Computed values

1. ScHf2P (Cmcm): r2SCAN meta-GGA quadrupole coupling size (Hf) 219 MHz, highest NQR line (Hf) 46.5 MHz, field gradient Vzz (P) -2.29 ×10²¹ V/m², field gradient's asymmetry (P) 0.49
2. CsSmGeSe4 (P212121): r2SCAN+rVV10 quadrupole coupling size (Ge) 10.5 MHz, highest NQR line (Ge) 1.65 MHz
3. CaScHfPt2 (I-4m2): r2SCAN meta-GGA quadrupole coupling size (Sc) 17.6 MHz, highest NQR line (Sc) 3.77 MHz, field gradient's asymmetry (Hf) 0.00
4. Ca2CuAl4Ge2 (I4/mmm): r2SCAN meta-GGA quadrupole coupling size (Cu) 7.34 MHz, highest NQR line (Cu) 3.67 MHz, field gradient Vzz (Al) 2.31 ×10²¹ V/m², field gradient's asymmetry (Al) 0.35, quadrupole coupling size (Al) 8.18 MHz, highest NQR line (Al) 2.40 MHz
5. Tl3Bi2ScTe6 (C2/m): r2SCAN+rVV10 quadrupole coupling size (Sc) 0.864 MHz, highest NQR line (Sc) 0.174 MHz
6. LaGeF7 (P21/c): r2SCAN meta-GGA quadrupole coupling size (Ge) 2.02 MHz, highest NQR line (Ge) 0.312 MHz
7. CsNaGe2Cl6 (C2/c): r2SCAN+rVV10 quadrupole coupling size (Na) 2.56 MHz, highest NQR line (Na) 1.30 MHz, field gradient Vzz (Ge) -12.5 ×10²¹ V/m², field gradient's asymmetry (Ge) 0.31, quadrupole coupling size (Ge) 59.1 MHz, highest NQR line (Ge) 9.78 MHz
8. La2CoNi3As4 (P-4m2): r2SCAN meta-GGA quadrupole coupling size (Co) 50.4 MHz, highest NQR line (Co) 10.8 MHz
9. Mn2AsTe2 (R-3m): r2SCAN+rVV10 quadrupole coupling size (As) 20.5 MHz, highest NQR line (As) 10.3 MHz, field gradient Vzz (Te) -5.87 ×10²¹ V/m², field gradient's asymmetry (Te) 0.00
10. Rb3(B12H12)Cl (R-3m): r2SCAN meta-GGA quadrupole coupling size (Cl) 1.01 MHz, highest NQR line (Cl) 0.507 MHz
11. LaMgPt (Pnma): r2SCAN meta-GGA quadrupole coupling size (Mg) 2.03 MHz, highest NQR line (Mg) 0.608 MHz
12. ScCoSi3 (Cmmm): r2SCAN meta-GGA quadrupole coupling size (Co) 36.3 MHz, highest NQR line (Co) 7.77 MHz